Within r²SCAN+U, monoclinic Cs2NiPd3F12 (No. 12) is found to have a nearest-neighbour bond length d(Ni–F) of 1.95 Å, a nearest-neighbour bond length d(Pd–F) of 1.97 Å and a nearest-neighbour bond length d(Cs–F) of 3.01 Å.